Calculated properties

r2SCAN + SOC predicts that holes in rhombohedral ScGa(BO3)2 [R-3, no. 148] has a Seebeck coefficient at 300 K (doping 1e+18 per cm³) of 739 μV/K, a Seebeck coefficient at 300 K (doping 1e+19 per cm³) of 541 μV/K, a Seebeck coefficient at 300 K (doping 1e+20 per cm³) of 344 μV/K and a Seebeck coefficient at 300 K (doping 1e+21 per cm³) of 163 μV/K.
HSE06 + SOC predicts that electrons as charge carriers in tetragonal AgZn2GaTe4 [I-42m, no. 121] has a Seebeck coefficient at 300 K (doping 1e+18 per cm³) of -218 μV/K, a Seebeck coefficient at 300 K (doping 1e+19 per cm³) of -74 μV/K and a Seebeck coefficient at 300 K (doping 1e+20 per cm³) of -39 μV/K.
r2SCAN + SOC gives electrons as charge carriers in orthorhombic SrErCuS3 [Cmcm, no. 63] a Seebeck coefficient at 300 K (doping 1e+18 per cm³) of -443 μV/K, a Seebeck coefficient at 300 K (doping 1e+19 per cm³) of -250 μV/K, a Seebeck coefficient at 300 K (doping 1e+20 per cm³) of -91 μV/K and a Seebeck coefficient at 300 K (doping 1e+21 per cm³) of -22 μV/K.
r2SCAN + SOC predicts that electrons in SrTiO3 [P4mm] has a Seebeck coefficient at 300 K (doping 1e+18 per cm³) of -522 μV/K, a Seebeck coefficient at 300 K (doping 1e+19 per cm³) of -327 μV/K, a Seebeck coefficient at 300 K (doping 1e+20 per cm³) of -161 μV/K and a Seebeck coefficient at 300 K (doping 1e+21 per cm³) of -79 μV/K.
r2SCAN + SOC predicts that electrons as charge carriers in orthorhombic Sr2Al6O11 [Pnnm, no. 58] has a Seebeck coefficient at 300 K (doping 1e+18 per cm³) of -389 μV/K, a Seebeck coefficient at 300 K (doping 1e+19 per cm³) of -201 μV/K and a Seebeck coefficient at 300 K (doping 1e+20 per cm³) of -62 μV/K.
r2SCAN + SOC predicts that holes in rhombohedral CaMgS2 [R-3m, no. 166] has a Seebeck coefficient at 300 K (doping 1e+18 per cm³) of 472 μV/K, a Seebeck coefficient at 300 K (doping 1e+19 per cm³) of 280 μV/K, a Seebeck coefficient at 300 K (doping 1e+20 per cm³) of 130 μV/K and a Seebeck coefficient at 300 K (doping 1e+21 per cm³) of 68 μV/K.
HSE06 + SOC gives holes in orthorhombic Ca5Ga2As6 [Pbam, no. 55] a Seebeck coefficient at 300 K (doping 1e+18 per cm³) of 544 μV/K, a Seebeck coefficient at 300 K (doping 1e+19 per cm³) of 346 μV/K and a Seebeck coefficient at 300 K (doping 1e+20 per cm³) of 157 μV/K.
HSE06 + SOC gives electrons as charge carriers in orthorhombic Ag5BiSe4 [Immm, no. 71] a Seebeck coefficient at 300 K (doping 1e+18 per cm³) of -467 μV/K, a Seebeck coefficient at 300 K (doping 1e+19 per cm³) of -269 μV/K, a Seebeck coefficient at 300 K (doping 1e+20 per cm³) of -84 μV/K and a Seebeck coefficient at 300 K (doping 1e+21 per cm³) of -40 μV/K.
HSE06 + SOC gives electrons as charge carriers in monoclinic InSiS3 [C2/m, no. 12] a Seebeck coefficient at 300 K (doping 1e+18 per cm³) of -506 μV/K, a Seebeck coefficient at 300 K (doping 1e+19 per cm³) of -310 μV/K, a Seebeck coefficient at 300 K (doping 1e+20 per cm³) of -132 μV/K and a Seebeck coefficient at 300 K (doping 1e+21 per cm³) of -61 μV/K.
r2SCAN + SOC predicts that electrons as charge carriers in monoclinic AgAl(SO4)2 [C2/m, no. 12] has a Seebeck coefficient at 300 K (doping 1e+18 per cm³) of -431 μV/K, a Seebeck coefficient at 300 K (doping 1e+19 per cm³) of -238 μV/K, a Seebeck coefficient at 300 K (doping 1e+20 per cm³) of -83 μV/K and a Seebeck coefficient at 300 K (doping 1e+21 per cm³) of -19 μV/K.
HSE06 + SOC gives holes in rhombohedral BiInSe3 [R3m, no. 160] a Seebeck coefficient at 300 K (doping 1e+18 per cm³) of 396 μV/K, a Seebeck coefficient at 300 K (doping 1e+19 per cm³) of 200 μV/K, a Seebeck coefficient at 300 K (doping 1e+20 per cm³) of 70 μV/K and a Seebeck coefficient at 300 K (doping 1e+21 per cm³) of 44 μV/K.
r2SCAN + SOC predicts that holes in beta-Sr2GeN2 (remark: The undoped crystal's own electrons and holes change the coefficient by 10 μV/K or more up to 10²⁰ per cm³ at 300 K, up to 10²⁰ at 600 K and up to 10²⁰ at 900 K, and the second set's often at heavier doping and lower temperature too. Those values, of which some even have their sign reversed, hang on the overlap, and on giving electrons and holes the same relaxation time. r2SCAN can close a real gap. HSE06 gives these bands a gap of 0.01 eV) has a Seebeck coefficient at 300 K (doping 1e+18 per cm³) of -9 μV/K, a Seebeck coefficient at 300 K (doping 1e+19 per cm³) of 1 μV/K, a Seebeck coefficient at 300 K (doping 1e+20 per cm³) of 54 μV/K and a Seebeck coefficient at 300 K (doping 1e+21 per cm³) of 22 μV/K.
HSE06 + SOC predicts that electrons as charge carriers in monoclinic CaSeO4·2H2O [C2/c, no. 15] has a Seebeck coefficient at 300 K (doping 1e+18 per cm³) of -427 μV/K, a Seebeck coefficient at 300 K (doping 1e+19 per cm³) of -234 μV/K and a Seebeck coefficient at 300 K (doping 1e+20 per cm³) of -81 μV/K.
r2SCAN + SOC predicts that holes in BaTi2O5 [Pnma] (remark: The holes are so heavy that they may hop rather than move in bands, which the calculation assumes) has a Seebeck coefficient at 300 K (doping 1e+18 per cm³) of 772 μV/K, a Seebeck coefficient at 300 K (doping 1e+19 per cm³) of 573 μV/K, a Seebeck coefficient at 300 K (doping 1e+20 per cm³) of 375 μV/K and a Seebeck coefficient at 300 K (doping 1e+21 per cm³) of 174 μV/K.
HSE06 + SOC gives electrons as charge carriers in monoclinic Bi2Ge2O7 [C2/m, no. 12] a Seebeck coefficient at 300 K (doping 1e+18 per cm³) of -423 μV/K, a Seebeck coefficient at 300 K (doping 1e+19 per cm³) of -231 μV/K and a Seebeck coefficient at 300 K (doping 1e+20 per cm³) of -79 μV/K.
r2SCAN + SOC gives holes in BiS2 [P21] (remark: The undoped crystal's own electrons and holes change the coefficient by 10 μV/K or more up to 10¹⁸ per cm³ at 600 K and up to 10¹⁹ at 900 K, and the second set's often at heavier doping and lower temperature too. Those values, of which some even have their sign reversed, hang on the gap, and on giving electrons and holes the same relaxation time. r2SCAN usually makes a gap too narrow. HSE06 gives these bands a gap of 0.96 eV) a Seebeck coefficient at 300 K (doping 1e+18 per cm³) of 588 μV/K, a Seebeck coefficient at 300 K (doping 1e+19 per cm³) of 393 μV/K, a Seebeck coefficient at 300 K (doping 1e+20 per cm³) of 216 μV/K and a Seebeck coefficient at 300 K (doping 1e+21 per cm³) of 72 μV/K.
HSE06 + SOC gives holes in orthorhombic AgHg2BS4 [Pmn21, no. 31] a Seebeck coefficient at 300 K (doping 1e+18 per cm³) of 569 μV/K, a Seebeck coefficient at 300 K (doping 1e+19 per cm³) of 372 μV/K, a Seebeck coefficient at 300 K (doping 1e+20 per cm³) of 187 μV/K and a Seebeck coefficient at 300 K (doping 1e+21 per cm³) of 63 μV/K.
r2SCAN + SOC predicts that electrons in LaMoO5 [P21/c] has a Seebeck coefficient at 300 K (doping 1e+18 per cm³) of -662 μV/K, a Seebeck coefficient at 300 K (doping 1e+19 per cm³) of -464 μV/K, a Seebeck coefficient at 300 K (doping 1e+20 per cm³) of -266 μV/K and a Seebeck coefficient at 300 K (doping 1e+21 per cm³) of -79 μV/K.
HSE06 + SOC predicts that electrons as charge carriers in rhombohedral Ba3V2S8 [R-3m, no. 166] has a Seebeck coefficient at 300 K (doping 1e+18 per cm³) of -683 μV/K, a Seebeck coefficient at 300 K (doping 1e+19 per cm³) of -485 μV/K, a Seebeck coefficient at 300 K (doping 1e+20 per cm³) of -288 μV/K and a Seebeck coefficient at 300 K (doping 1e+21 per cm³) of -100 μV/K.
r2SCAN + SOC predicts that electrons as charge carriers in rhombohedral CdIn4P4S [R3m, no. 160] has a Seebeck coefficient at 300 K (doping 1e+18 per cm³) of -196 μV/K and a Seebeck coefficient at 300 K (doping 1e+19 per cm³) of -64 μV/K.
r2SCAN + SOC predicts that electrons as charge carriers in tetragonal ThAgPO [P4/nmm, no. 129] (remark: The undoped crystal's own electrons and holes change the coefficient by 10 μV/K or more up to 10¹⁸ per cm³ at 300 K, up to 10¹⁹ at 600 K and up to 10¹⁹ at 900 K, and the second set's often at heavier doping and lower temperature too. Those values hang on the gap, and on giving electrons and holes the same relaxation time. r2SCAN usually makes a gap too narrow. HSE06 gives these bands a gap of 0.30 eV) has a Seebeck coefficient at 300 K (doping 1e+18 per cm³) of -192 μV/K, a Seebeck coefficient at 300 K (doping 1e+19 per cm³) of -135 μV/K and a Seebeck coefficient at 300 K (doping 1e+20 per cm³) of -40 μV/K.
HSE06 + SOC gives holes in monoclinic BaGaAlO4 [C2, no. 5] a Seebeck coefficient at 300 K (doping 1e+18 per cm³) of 650 μV/K, a Seebeck coefficient at 300 K (doping 1e+19 per cm³) of 453 μV/K, a Seebeck coefficient at 300 K (doping 1e+20 per cm³) of 262 μV/K and a Seebeck coefficient at 300 K (doping 1e+21 per cm³) of 110 μV/K.